Computed values

1. AgMoCl₄ (space group C2/c): DFT-HSE06 calculated monolayer band gap 3.28 eV